Simulation summary

rhombohedral ordered Ga0.8Al0.2P0.2As0.8 in R3m by MACE-MPA-0 (machine-learned potential) → ΔEf -0.39 eV/atom
monoclinic Mn6N in C2/m by vdW-DF-cx → electronic density of states near the Fermi level (within about 0.4 eV) 1.151 states/eV per atom
(10-11) rhombohedral Ca3MnNiO6 surface in R-3c, Ca-terminated, with O beneath, from the bulk band edges by r²SCAN+U → surface electron affinity 1.77 eV
cubic Li2PdSb in F-43m by DFT (r2SCAN) → shear modulus G 31.7 GPa, Young's modulus 83.0 GPa, ν 0.31, ρ_calc 6.30 g/cm³, K 73.2 GPa, universal elastic anisotropy index 3.6
orthorhombic CHf3N2 in Immm by DFT (r2SCAN) → elastic constant C11 517 GPa, elastic constant C12 116 GPa, elastic constant C13 171 GPa, elastic constant C22 587 GPa, elastic constant C23 120 GPa, elastic constant C33 501 GPa
tetragonal Na2Se4SiSr in I-42m by PET-OMat-S (machine-learned potential) → ΔEf -1.13 eV/atom
Sn3NO4F3 in R3 by DFT-PBEsol → elastic constant C33 36.13 GPa, elastic constant C44 2.36 GPa, Poisson's ratio (Hill) 0.350, polycrystalline longitudinal elastic wave velocity vl 2.089 km/s, vt (polycrystal) 1.003 km/s, Debye temperature ΘD from the average sound velocity 129.7 K
monoclinic Ba3CoO6 in C2/m by MACE-MPA-0 (machine-learned potential) → frequency of the lowest Γ-point optical mode (negative values denote imaginary frequencies) 69.18 cm⁻¹